* ScBi3As4 (Pmn21): r2SCAN+rVV10 magnetic moment per formula unit 0.00 μB
* Ba5GeIrPb (No. 69): r2SCAN magnetic moment per formula unit 0.00 μB